Simulation summary

[r²SCAN] Al1 Mn1 Nd3 S7 (space group P63, hexagonal): lowest magnon velocity = 1.5 km s⁻¹